Computed values

When triclinic CuGaCOCl4 (P-1, no. 2) is calculated with DFT (r2SCAN), the r²SCAN bandgap excluding SOC is 3.76 eV.